First-principles data

Compound  Space group  System  Functional  Result
ordered Cd0.5Zn0.5GeP2  No. 82  -  r2SCAN  mean Bader effective charge QB of Cd 0.61 e; mean Bader effective charge QB of Zn 0.68 e; mean Bader effective charge QB of Ge 0.78 e; mean Bader effective charge QB of P -0.71 e
yttrium polyphosphate (YP3O9)  No. 20  Cu at an interstitial site (Cu_i)  the study of a defect (r²SCAN, against HSE06's band edges)  defect formation energy (DFE) with EF at the center of the band gap, under defect-favoring growth conditions 2.16 eV; formation energy of interstitial Cu at mid-gap, referenced to elemental Cu 2.16 eV
SrInIO6  No. 163  -  r2SCAN  unsigned quadrupole coupling constant (QCC) of In 148 MHz; max. NQR freq. (In) 24.6 MHz; principal EFG component Vzz at the I site 1.81 ×10²¹ V/m²; η of the EFG at I 0.00; unsigned quadrupole coupling constant (QCC) of I 30.1 MHz; max. NQR freq. (I) 9.03 MHz
Sr5Ni2Bi  I4/mcm  -  r2SCAN  density 4.78 g cm⁻³; energy relative to competing phases 98 meV per atom; E_coh per atom 2.85 eV/atom